Computed values

Formula & Space group & experiment & Method & Result \\
\hline
monoclinic TiTa₂VC₄ & P2/m & - & r²SCAN & EFG Vzz (Ti) 0.47 ×10²¹ V/m²; Ti-site field-gradient asymmetry parameter 0.78; Ti quadrupolar coupling constant CQ (absolute value) 2.82 MHz; highest Ti NQR frequency 0.566 MHz; EFG Vzz (V) -0.68 ×10²¹ V/m²; V-site field-gradient asymmetry parameter 0.22 \\
Ca2HfTiO6 & R3 & - & HSE & theoretical bandgap 5.6 eV \\
orthorhombic GaAl₄Sb₅ & Imm2 & Al0.8Ga0.2Sb (alloy, F-43m): band gap = 1.49 eV (300 K, cast ingot, p-type 8.6e17 to 2.8e18 cm-3, optical) & HSE & theoretical smallest direct gap 1.84 eV; theoretical Eg^SOC 1.37 eV; theoretical direct band gap with SOC 1.62 eV \\
hexagonal Lu₆PdIn₂ & P6̄2m & - & r²SCAN & ΔEf -0.5 eV/atom \\